Calculated properties

tetragonal CaBiOBr2F (space group P4/nmm) was studied in r2SCAN+U, scaled to measurement, where its Mn²⁺ luminescence energy from r2SCAN+U equals 2.08 eV. rhombohedral calcium zirconium borate (space group R-3) was studied in r2SCAN+U, scaled to measurement, where its Mn²⁺ luminescence energy from r2SCAN+U equals 2.25 eV.